Computed values

Within DFT (r2SCAN), SrRhGe2 (Cmcm) is found to have a conventional cell volume of 338.1 Å³ and a number of formula units Z of 4.
Within DFT (r2SCAN), HfY7Si8O28 (P1) is found to have a volume of the conventional unit cell of 561.0 Å³ and a number of atoms in the cell of 44.
RbGeF5 (P4/mmm) was studied in DFT (r2SCAN), where its conventional cell volume equals 117.5 Å³ and its number of atoms in the cell equals 7.
CoV2B5 (Cmcm) was studied in DFT-PBE, where its unit cell volume (32 atoms) equals 250.6 Å³.
MnMg2O3 (I4/mmm) was studied in r2SCAN+U, where its volume of the unit cell (Z = 2) equals 119.2 Å³ and its volume per atom equals 9.930 Å³.
PtCu2Al (P4/mmm) was studied in BLYP, where its cell volume V (4 atoms) equals 56.14 Å³.
NaTmGe2O6 (C2/c) was studied in DFT (r2SCAN), where its conventional cell volume equals 530.4 Å³ and its number of formula units Z equals 4.
Within r2SCAN+rVV10, fluorobenzoic acid (P21) is found to have a unit cell volume (30 atoms) of 283.2 Å³ and a volume per atom of 9.441 Å³.